Simulation summary

In4GeSb2Te [I-42m], (101) surface, ending in half a plane of Te over In, from the bulk band edges; r²SCAN+rVV10; VBM depth below vacuum 4.9 eV
F-43m InAs(111)A on P63/mmc MoS2(0001); r²SCAN+rVV10; ideal work of separation 0.373 J/m^2; minimum atom–atom distance between film and substrate 3.21 Å; interfacial dipole -0.342 eV